{"formula": "BeCd2Te3", "sg": "P3m1", "case": "-1.2% biaxial strain in the (0001) plane", "xc": "PBEsol", "frequency of the lowest Γ-point optical mode (negative values denote imaginary frequencies) [cm-1]": 20.16}
{"formula": "BaSrBeAs₂", "sg": "No. 36", "xc": "PET-OMAD-S (machine-learned potential)", "frequency of the lowest Γ-point optical mode (negative values denote imaginary frequencies) [cm-1]": 52.45}
{"formula": "TaWSe₂Te₂", "sg": "No. 156", "case": "-0.5% (0001) biaxial strain", "xc": "rVV10", "frequency of the lowest Γ-point optical mode (negative values denote imaginary frequencies) [cm-1]": 18.28}
{"formula": "In₃Ga₃Al₂N₈", "sg": "No. 160", "xc": "PBEsol", "frequency of the lowest Γ-point optical mode (negative values denote imaginary frequencies) [cm-1]": 43.74, "κl,avg (300 K) [W m⁻¹ K⁻¹]": 50.98, "300 K lattice thermal conductivity (LTC) transverse to the c axis [W m⁻¹ K⁻¹]": 63.97, "κL,c(300 K) [W m⁻¹ K⁻¹]": 25.00, "average κL at 300 K (isotopically pure) [W m⁻¹ K⁻¹]": 53.03}
{"formula": "KBeSb", "sg": "No. 194", "xc": "PBEsol", "frequency of the lowest Γ-point optical mode (negative values denote imaginary frequencies) [cm-1]": 46.67}
{"formula": "Zr₆OsNi", "sg": "No. 139", "xc": "MACE-MPA-0 (machine-learned potential)", "frequency of the lowest Γ-point optical mode (negative values denote imaginary frequencies) [cm-1]": 71.03}
{"formula": "Al8P5Sb3", "sg": "Pm", "case": "+1.5% biaxial strain in the (010) plane", "xc": "PBEsol", "frequency of the lowest Γ-point optical mode (negative values denote imaginary frequencies) [cm-1]": 38.42}
{"formula": "CoGe2", "sg": "Cmce", "case": "+1.5% biaxial strain in the (100) plane", "xc": "r2SCAN", "frequency of the lowest Γ-point optical mode (negative values denote imaginary frequencies) [cm-1]": 114.0}
{"formula": "CuCd", "sg": "No. 62", "case": "lattice parameters set to PdCd values", "xc": "PBEsol", "frequency of the lowest Γ-point optical mode (negative values denote imaginary frequencies) [cm-1]": 56.60}
{"formula": "Zr₂Co", "sg": "No. 140", "xc": "PBEsol", "frequency of the lowest Γ-point optical mode (negative values denote imaginary frequencies) [cm-1]": 72.83}
{"formula": "Ba₃O₂S", "sg": "No. 164", "xc": "MACE-MPA-0 (machine-learned potential)", "frequency of the lowest Γ-point optical mode (negative values denote imaginary frequencies) [cm-1]": 37.47}
{"formula": "Hf₃SiO₈", "sg": "No. 121", "xc": "HSE06", "frequency of the lowest Γ-point optical mode (negative values denote imaginary frequencies) [cm-1]": 84.24}
{"formula": "LaHBr2", "sg": "R3m", "case": "on the lattice of LaHCl2", "xc": "optB88-vdW", "frequency of the lowest Γ-point optical mode (negative values denote imaginary frequencies) [cm-1]": 120.7}
{"formula": "Ba2GaO4", "sg": "I4/mmm", "xc": "PBEsol", "frequency of the lowest Γ-point optical mode (negative values denote imaginary frequencies) [cm-1]": 91.12, "basal-plane resistivity due to electron-phonon scattering at 300 K [μΩ-cm]": 70.42, "300 K lattice-scattering resistivity along c [μΩ-cm]": 75.34, "electron-phonon coupling constant λ": 0.329, "electronic mean free path at T = 300 K [nm]": 2.484}
{"formula": "Pb₃S₂Se", "sg": "No. 63", "xc": "PET-OMAD-S (machine-learned potential)", "frequency of the lowest Γ-point optical mode (negative values denote imaginary frequencies) [cm-1]": 26.97}
{"formula": "BaAu₂SiTe₃Se", "sg": "No. 1", "case": "ε_[100] = -1.6%, uniaxial", "xc": "PBEsol", "frequency of the lowest Γ-point optical mode (negative values denote imaginary frequencies) [cm-1]": 23.36}